Computed values

Within r2SCAN with HSE06 band edges, a Mg-on-Na antisite defect (MgNa) in Na2MgSi5O12 pyroxene (at (0, 0.05, 0.25), Wyckoff 2e, for the growth condition that minimizes the defect's E_f) is found to have a formation energy with Fermi level in mid gap of 0.36 eV. O on S's site in MgS [R3m] (site 3a at 0 0 0.53, in the growth that favours it most) was studied in r2SCAN with HSE06 band edges, where its formation energy with Fermi level in mid gap equals 1.06 eV. Within r2SCAN+rVV10 with HSE06 band edges, a Se-on-Mo antisite defect (SeMo) in ordered W0.875Mo0.125Se2 [P-6m2] (in the growth environment that most promotes this defect) is found to have a formation energy with Fermi level in mid gap of 2.91 eV. Within r2SCAN+rVV10 with HSE06 band edges, a substitutional F impurity at the S site (FS) in CsSmSiS4 [P2_12_12_1] (4a site, fractional coordinates 0.05, 0.51, 0.09, growth limit where the defect forms most readily) is found to have a formation energy with Fermi level in mid gap of 0.84 eV. Within r2SCAN with HSE06 band edges, P on In's site in CuPt-ordered InGaP2 [R3m] (in the growth that favours it most) (remark: further charges may be stable) is found to have a formation energy with Fermi level in mid gap of 1.24 eV. The S self-interstitial (S_{i}) in Sb2S3 [C2/m] (in the growth environment that most promotes this defect) was studied in r2SCAN+rVV10 with HSE06 band edges (remark: further charges may be stable), where its formation energy with Fermi level in mid gap equals 1.16 eV. A substitutional K impurity at the Ba site (KBa) in BaY2Si2O7F2 [P-1] (in the growth environment that most promotes this defect) was studied in r2SCAN with HSE06 band edges (remark: further charges may be stable), where its formation energy with Fermi level in mid gap equals -0.69 eV. Within r2SCAN+rVV10 with HSE06 band edges, a substitutional Mg impurity at the Ga site (MgGa) in Sr2GaAlSe5 [Cmc2_1] (in the growth environment that most promotes this defect) (remark: further charges may be stable) is found to have a formation energy with Fermi level in mid gap of 0.43 eV. The Mg vacancy (VMg) in Mg2PN3 [Cmc2_1] (in the growth environment that most promotes this defect) was studied in r2SCAN with HSE06 band edges (remark: further charges may be stable), where its formation energy with Fermi level in mid gap equals 1.52 eV. A H interstitial (H_{i}) in ZnWN2 [P6_3/mmc] (in the growth environment that most promotes this defect) was studied in r2SCAN with HSE06 band edges, where its formation energy with Fermi level in mid gap equals 2.79 eV. Within r2SCAN with HSE06 band edges, a substitutional H impurity at the C site (HC) in B4C [Cm] (2a site, fractional coordinates 0.57, 0, 0.92, growth limit where the defect forms most readily) is found to have a formation energy with Fermi level in mid gap of 2.05 eV. A Se-on-S antisite defect (SeS) in ordered ZnSe0.2S0.8 [I-4m2] (4f position, fractional coordinates 0, 0.5, 0.65, optimal growth conditions for forming this defect) was studied in r2SCAN with HSE06 band edges, where its formation energy with Fermi level in mid gap equals 0.06 eV. Within r2SCAN with HSE06 band edges, the O vacancy (VO) in Li2O [Fm-3m] (in the growth environment that most promotes this defect) (remark: further charges may be stable) is found to have a formation energy with Fermi level in mid gap of 0.89 eV. O vacancy in Zn4P6ON12 [I-43m] (in equilibrium with the phases into which the crystal would decompose) was studied in r2SCAN with HSE06 band edges (remark: further charges may be stable), where its formation energy with Fermi level in mid gap equals 1.67 eV. The Hf vacancy (VHf) in Li2HfO3 [C2/c] (in the growth environment that most promotes this defect) was studied in r2SCAN with HSE06 band edges, where its formation energy with Fermi level in mid gap equals 1.36 eV. The Ca vacancy (VCa) in double perovskite NaCa2IO6 (chemical potential limit: equilibrium with host decomposition phases) was studied in r2SCAN with HSE06 band edges, where its formation energy with Fermi level in mid gap equals 3.03 eV. Within r2SCAN with HSE06 band edges, a substitutional N impurity at the S site (NS) in AuGaS2 [Cc] (4a site, fractional coordinates 0.26, 0.17, 0.77, growth limit where the defect forms most readily) (remark: further charges may be stable) is found to have a formation energy with Fermi level in mid gap of 2.53 eV. Within r2SCAN with HSE06 band edges, a substitutional F impurity at the S site (FS) in SrAl2S4 [Fddd] (lattice site 32h, frac. coords 0.01 0.35 0.5, in the growth limit where the defect forms most readily) is found to have a formation energy with Fermi level in mid gap of 0.87 eV. Within r2SCAN+rVV10 with HSE06 band edges, Te on Cd's site in Cd4ZnTe5 [R3m] (site 3a at 0 0 0.2, in the growth that favours it most) is found to have a formation energy with Fermi level in mid gap of 1.51 eV. The In vacancy (VIn) in BiIn2GaS6 [P2_1/m] (at (0.24, 0.25, 0.78), Wyckoff 2e, for the growth condition that minimizes the defect's E_f) was studied in r2SCAN+rVV10 with HSE06 band edges, where its formation energy with Fermi level in mid gap equals 1.85 eV. A substitutional vanadium impurity at the Cd site in HgCd2SeS2 [Cmc2_1] (in the growth environment that most promotes this defect) was studied in r2SCAN+rVV10 with HSE06 band edges (remark: further charges may be stable), where its formation energy with Fermi level in mid gap equals 0.57 eV. The O vacancy (VO) in Bi2O2Se [C2/c] (in the growth environment that most promotes this defect) was studied in r2SCAN+rVV10 with HSE06 band edges (remark: further charges may be stable), where its formation energy with Fermi level in mid gap equals -0.29 eV. The P vacancy (VP) in cubic Mg3P2 (8a site, fractional coordinates 0, 0, 0, growth limit where the defect forms most readily) was studied in r2SCAN with HSE06 band edges, where its formation energy with Fermi level in mid gap equals 1.11 eV. Within r2SCAN with HSE06 band edges, the Cd vacancy (VCd) in stannite-type Cu2CdSnSe4 (in the growth environment that most promotes this defect) (remark: further charges may be stable) is found to have a formation energy with Fermi level in mid gap of 1.24 eV.